SrCu$_{2}$S$_{2}$ (space group Pnma) by r²SCAN → mean force-constant self-term for Sr 77 N/m, mean force-constant self-term for Cu 55 N/m, mean force-constant self-term for S 113 N/m
BeZn3S2Se2 (space group R3m) by r²SCAN → static relative permittivity 8.6
Ca6PdBi2 (space group P-62m) by r2SCAN+rVV10 → Bi NQCC (absolute value) 23.8 MHz, highest ν$_{NQR}$(Bi) 3.97 MHz
K$_{4}$SeI$_{2}$ (space group Cmce) by r2SCAN+rVV10 → net spin moment 0.00 μB per atom
Ga(010) on a rhombohedral oxyfluoride-structured YOF(0001) substrate by r2SCAN+rVV10 (remark: this method failed a lab check: a work of adhesion's change between two substrates) → work of interfacial separation per unit area 0.32 J m-2, min(W$_{sep}$, 2γ_metal) 0.32 J m-2, contact angle θ 139 °
Rh(111) on a ZrO$_{2}$($\bar{1}$11) (baddeleyite type) substrate by r2SCAN+rVV10 (remark: this method failed a lab check: a work of adhesion's change between two substrates) → work of interfacial separation per unit area 1.46 J m-2, min(W$_{sep}$, 2γ_metal) 1.46 J m-2, contact angle θ 117 °
Ac$_{2}$N$_{2}$Te (space group C2/c) by r²SCAN → smallest nitrogen–nitrogen separation d$_{min}$ 1.41 angstrom, first-neighbor distance r(Ac–N) 2.40 angstrom, first-neighbor distance r(Ac–Te) 3.38 angstrom
LuBi$_{3}$O$_{6}$ (space group R$\bar{3}$), H$_{i}$ center by HSE06 → transition level ε(1+/1-) measured from the VBM 2.65 eV, transition level ε(1+/1-) measured down from the CBM 0.81 eV
K$_{3}$VO$_{3}$S (space group P2$_{1}$/m), n-type carriers by HSE06+SOC (remark: The electrons are so heavy that they may hop rather than move in bands, which the calculation assumes) → maximum power factor per unit relaxation time (PF/τ) at 300 K 11 ×10¹⁰ W/(m K² s), maximum power factor per unit relaxation time (PF/τ) at 600 K 11 ×10¹⁰ W/(m K² s), maximum power factor per unit relaxation time (PF/τ) at 900 K 9.6 ×10¹⁰ W/(m K² s)
Mn$_{2}$GaCr$_{3}$O$_{8}$ (space group R$\bar{3}$m) by r2SCAN+U shifted to the HSE06 gap → zero-frequency electronic refractive index 2.06, optical permittivity ε$_{opt}$ 4.26, real refractive index (589 nm) 2.12, static electronic birefringence 0.012, Δn(589 nm) 0.013, Abbe number 28
Ca$_{3}$La$_{4}$O$_{9}$ (space group R3) by r²SCAN (remark: has imaginary modes; without LO-TO splitting) → maximum zone-center phonon frequency (no LO-TO splitting) 602 cm-1
La$_{2}$NiZnC (space group P4/mmm) by r²SCAN → number of 3d electrons per zinc atom in filled states 9.9, mean energy of the filled zinc 3d states measured from the Fermi level -7.31 eV, number of 2p electrons per carbon atom in filled states 3.3, mean energy of the filled carbon 2p states measured from the Fermi level -3.14 eV
CuMg(SeO$_{3}$)$_{2}$ (space group C2/m) by r²SCAN → elastic stiffness constant C$_{11}$ 48.0 GPa, elastic stiffness constant C$_{12}$ 43.0 GPa, elastic stiffness constant C$_{13}$ 40.0 GPa, elastic stiffness constant C$_{22}$ 232 GPa, elastic stiffness constant C$_{23}$ 51.4 GPa, elastic stiffness constant C$_{33}$ 113 GPa
Y$_{4}$GeSbTe$_{2}$ (space group P2/m) by r2SCAN+rVV10 → average QTAIM atomic volume of Y 16.8 Å3, average QTAIM atomic volume of Ge 36.5 Å3, average QTAIM atomic volume of Sb 40.7 Å3, average QTAIM atomic volume of Te 41.4 Å3
CaHgO$_{2}$ (space group P6$_{3}$/mmc) by LDA → lowest optical-branch frequency at the BZ center (negative for an imaginary mode) -25.12 cm-1
CsCrP$_{2}$O$_{2}$Se$_{4}$S (space group C2) by r2SCAN+rVV10 → O NQCC (absolute value) 5.21 MHz, highest ν$_{NQR}$(O) 1.56 MHz, main component V$_{zz}$ of the EFG tensor at S 24.2 ×10²¹ V/m², electric field gradient asymmetry η at the sulfur nucleus 0.39, S NQCC (absolute value) 40.6 MHz, highest ν$_{NQR}$(S) 20.8 MHz
Ta$_{2}$NbVS$_{8}$ (space group Pmm2) by r2SCAN+D3(BJ) → mean density of states in a window of roughly ±0.4 eV centred on E$_{F}$ 0.299 states/eV per atom, spin polarisation of the electronic states near the Fermi level -32.95 %, maximum local spin moment 1.340 μ_B
Cs$_{4}$PH$_{2}$I$_{3}$ (space group Fmm2) by r²SCAN → net spin moment 0.00 μB per atom
La$_{2}$AgZn$_{4}$In$_{3}$ (space group P$\bar{4}$m2) by r²SCAN → 400–700 nm absorption cross section per volume of a sphere in water in the small-particle limit 17 μm²/μm³, 700–1350 nm absorption cross section per volume of a sphere in water in the small-particle limit 6.0 μm²/μm³
Ge0.75Pt0.25O2 (space group P42/mnm), random alloy by r²SCAN → mean Ge–O NN distance 1.90 angstrom, mean Pt–O NN distance 1.98 angstrom
Sc3Pd4Zn4 (space group Immm) by r²SCAN → g(E$_{F}$) 0.51 per eV per atom
Ga5N2As2Sb (space group R3m), (11-20) surface, 7.4 Å film by HSE06 → VBM depth below vacuum 5.21 eV
BaMgSb$_{2}$ (space group P4/nmm) by r2SCAN+rVV10 → reflectivity at 450 nm 34 %, reflectivity at 550 nm 25 %, reflectivity at 633 nm 19 %, reflectivity at 650 nm 19 %
C$_{22}$H$_{8}$F$_{8}$ (space group P$\bar{1}$) by r2SCAN+rVV10 → electron effective mass at 8° from [011] 5.6 m₀, electron effective mass at 24° from the normal to the ac plane 7.3 m₀